C₉H₂₁ClF₃N₃Si (R3c, No. 161) by r2SCAN+rVV10 shifted to the HSE06 gap → refractive index at 589 nm (across c) 1.60, refractive index at 589 nm (along c) 1.59
BaCoTe2O8 (C2/m) by r2SCAN+U shifted to the HSE06 gap → refractive index at 589 nm (at 41° from a) 1.91, refractive index at 589 nm (at 3° from b) 1.91, refractive index at 589 nm (at 47° from c) 1.99
Ni(NH₂SO₃)₂·4H₂O (P-1, No. 2) by r2SCAN+U+rVV10 shifted to the HSE06 gap → refractive index at 589 nm (at 28° from a) 1.56, refractive index at 589 nm (at 23° from b) 1.59, refractive index at 589 nm (at 19° from c) 1.60
Cu₂Cd₃Br₈ (C2/m, No. 12) by r2SCAN+rVV10 shifted to the HSE06 gap → refractive index at 589 nm (perpendicular to the bc plane) 2.04, refractive index at 589 nm (along b) 2.10, refractive index at 589 nm (along c) 2.10
CsKTi₂Br₈ (P-1, No. 2) by r2SCAN+U+rVV10 shifted to the HSE06 gap → refractive index at 589 nm (at 63° from a) 1.82, refractive index at 589 nm (at 26° from c) 1.83, refractive index at 589 nm (at 30° from b) 1.83
RbGd(SO₄)₂·H₂O (P2₁/c, No. 14) by r2SCAN shifted to the HSE06 gap → refractive index at 589 nm (along b) 1.56, refractive index at 589 nm (at 41° from a) 1.57, refractive index at 589 nm (at 11° from c) 1.58
Bi₂MgTiO₆ (P4mm, No. 99) by r2SCAN shifted to the HSE06 gap+SOC → refractive index at 589 nm (across c) 2.66, refractive index at 589 nm (along c) 2.37
Li₇AmO₆ (R3, No. 146) by r2SCAN shifted to the HSE06 gap → refractive index at 589 nm (across c) 1.90, refractive index at 589 nm (along c) 2.00
Tl₂Ac₂Ti₃O₁₀ (I4/mmm, No. 139) by r2SCAN+rVV10 shifted to the HSE06 gap → refractive index at 589 nm (across c) 2.36, refractive index at 589 nm (along c) 2.38
Cu₂AuPS₄ (I-42m, No. 121) by r2SCAN shifted to the HSE06 gap → refractive index at 589 nm (across c) 3.44, refractive index at 589 nm (along c) 3.30
C₁₅H₁₂N₄O (P-1, No. 2) by r2SCAN+rVV10 shifted to the HSE06 gap → refractive index at 589 nm (at 22° from a) 1.60, refractive index at 589 nm (at 9° from c) 2.05, refractive index at 589 nm (at 21° from b) 2.21
Ca3PbCl8 (R-3m) by r2SCAN shifted to the HSE06 gap+SOC → refractive index at 589 nm (across c) 1.86, refractive index at 589 nm (along c) 1.78
Cu₃Ti(PO₄)₄ (Pm, No. 6) by r2SCAN shifted to the HSE06 gap → refractive index at 589 nm (at 35° from c) 1.64, refractive index at 589 nm (at 33° from a) 2.04, refractive index at 589 nm (along b) 2.93
pyroxmangite (MnSiO3) (P-1) by r2SCAN+U shifted to the HSE06 gap → refractive index at 589 nm (at 26° from a) 1.72, refractive index at 589 nm (at 42° from b) 1.73, refractive index at 589 nm (at 48° from b) 1.74
C₅H₁₅NO₇P₂ (P-1, No. 2) by r2SCAN+rVV10 shifted to the HSE06 gap → refractive index at 589 nm (at 43° from c) 1.57, refractive index at 589 nm (at 53° from a) 1.58, refractive index at 589 nm (at 41° from b) 1.61
BaGeWO₆ (P-31c, No. 163) by r2SCAN shifted to the HSE06 gap → refractive index at 589 nm (across c) 2.04, refractive index at 589 nm (along c) 1.96
Zn₂(O₂)F₄ (C2/m, No. 12) by r2SCAN+rVV10 shifted to the HSE06 gap → refractive index at 589 nm (at 10° from a) 1.36, refractive index at 589 nm (along b) 1.40, refractive index at 589 nm (nearly perpendicular to the ab plane) 1.48
C₁₃H₇Cl₂N₂O₂ (P-1, No. 2) by r2SCAN+rVV10 shifted to the HSE06 gap → refractive index at 589 nm (at 50° from a) 1.85, refractive index at 589 nm (at 41° from a) 2.25, refractive index at 589 nm (at 41° from b) 2.40
TlPu(SO₄)₂ (C2/m, No. 12) by r2SCAN shifted to the HSE06 gap → refractive index at 589 nm (along a) 1.65, refractive index at 589 nm (along b) 1.67, refractive index at 589 nm (perpendicular to the ab plane) 1.69
C6H4Br2O (P21/c) by r2SCAN+rVV10 shifted to the HSE06 gap → refractive index at 589 nm (along b) 1.75, refractive index at 589 nm (at 24° from c) 1.93, refractive index at 589 nm (at 22° from a) 2.00
BiInS2 (P3m1) by r2SCAN shifted to the HSE06 gap+SOC → refractive index at 589 nm (across c) 4.44, refractive index at 589 nm (along c) 4.32
NaRhF₆ (C2/m, No. 12) by r2SCAN shifted to the HSE06 gap → refractive index at 589 nm (at 11° from a) 1.58, refractive index at 589 nm (along b) 1.91, refractive index at 589 nm (at 23° from c) 2.50
C₆H₈N₂O₆ (C2/c, No. 15) by r2SCAN+rVV10 shifted to the HSE06 gap → refractive index at 589 nm (at 42° from c) 1.51, refractive index at 589 nm (at 32° from a) 1.83, refractive index at 589 nm (along b) 1.89
Ag₂SnCl₄ (I4₁/amd, No. 141) by r2SCAN+rVV10 shifted to the HSE06 gap → refractive index at 589 nm (across c) 2.25, refractive index at 589 nm (along c) 2.31
Rb2PbNp2Se6 (C2/m) by r2SCAN+rVV10 shifted to the HSE06 gap → refractive index at 589 nm (nearly perpendicular to the ab plane) 2.34, refractive index at 589 nm (at 35° from a) 2.57, refractive index at 589 nm (at 35° from b) 3.02
CdCl2-type NiI₂ by r2SCAN+U+rVV10 shifted to the HSE06 gap → refractive index at 589 nm (across c) 2.62, refractive index at 589 nm (along c) 2.51
Ba₃Sc₄O₉ (R-3m, No. 166) by r2SCAN shifted to the HSE06 gap → refractive index at 589 nm (across c) 2.03, refractive index at 589 nm (along c) 2.10
BaPo(BO₃)₂ (R-3, No. 148) by r2SCAN shifted to the HSE06 gap → refractive index at 589 nm (across c) 1.98, refractive index at 589 nm (along c) 1.88
SrMnSi₂O₆ (C2/c, No. 15) by r2SCAN+U shifted to the HSE06 gap → refractive index at 589 nm (at 33° from c) 1.70, refractive index at 589 nm (along b) 1.73, refractive index at 589 nm (at 47° from a) 1.74